Computed values

HfIn2 in P4/mmm
functional: PBEsol
remark: without LO-TO splitting
highest-frequency Γ mode without LO–TO splitting: 159 cm^-1

Sr6CaZr(BO3)6 in R-3
functional: r²SCAN
electron Fröhlich parameter αe: 8.68
mean polar LO phonon energy: 54 meV

Sr0.9Ca0.1WO4 in I41/a, random alloy
functional: HSE06
band gap from the valence band maximum to the conduction band edge near k = (0.36, 0.54, 0): 6.28 eV

Dy2Sn2O7 in Fd-3m
functional: r²SCAN
avg. Bader charge (Dy): 2.24 e
avg. Bader charge (Sn): 2.58 e
avg. Bader charge (O): -1.38 e

YNiIn2 in Cmcm
functional: PBEsol
bulk modulus K: 92 GPa

CuScW2O8 in P-1, hole carriers
functional: HSE06 with spin–orbit coupling
(PF/τ)_max (300 K): 7.0 ×10¹⁰ W/(m K² s)
(PF/τ)_max (600 K): 13 ×10¹⁰ W/(m K² s)
(PF/τ)_max (900 K): 14 ×10¹⁰ W/(m K² s)

Mg2ZnP2 in P3m1, holes
functional: HSE06 with spin–orbit coupling
max. power factor/τ (Seebeck magnitude ≥ 100 μV/K, T = 300 K): 4.9 ×10¹⁰ W/(m K² s)
max. power factor/τ (Seebeck magnitude ≥ 100 μV/K, T = 600 K): 30 ×10¹⁰ W/(m K² s)

SnSi3 in Imm2, -0.8% uniaxial strain along [001]
functional: GFN1-xTB (tight binding)
cell volume per atom: 24 Å^3/atom

CaAlSi2 in P-3m1
functional: r²SCAN
ρλ product along the least favorable axis: 92.1 ×10⁻¹⁶ Ω m²

FePdSbO6 in P-31c
functional: r2SCAN+U
mean Fe spin moment together with the spin it induces in its surroundings: 5 Bohr magnetons

CuP10 in P-1, conduction electrons
functional: r2SCAN with spin–orbit coupling
remark: The undoped crystal's own electrons and holes change the coefficient by 10 μV/K or more up to 10¹⁸ per cm³ at 900 K, and the second set's often at heavier doping and lower temperature too. Those values hang on the gap, and on giving electrons and holes the same relaxation time. r2SCAN usually makes a gap too narrow. HSE06 gives these bands a gap of 1.67 eV
Seebeck coefficient (1e+18 cm⁻³ doping, 300 K): -547 μV/K
Seebeck coefficient (1e+19 cm⁻³ doping, 300 K): -350 μV/K
Seebeck coefficient (1e+20 cm⁻³ doping, 300 K): -163 μV/K
Seebeck coefficient (1e+21 cm⁻³ doping, 300 K): -35 μV/K

Mo2SeS3 in P-6m2
functional: r2SCAN+rVV10 shifted to the HSE06 gap
long-wavelength index of refraction: 3.53
optical dielectric constant: 12.5
optical constant n at 589 nm: 4.45
birefringence in the long-wavelength limit: 0.799
optical anisotropy Δn (589 nm): 1.665
E_onset (direct absorption, α = 1/μm): 1.92 eV